Simulation summary

BaBe2VF8 (No. 148) was studied in r²SCAN+U shifted to the HSE06 gap, where its index of refraction at 589 nm for light polarized perpendicular to the c-axis equals 1.49 and its refractive index along the c axis at 589 nm equals 1.48.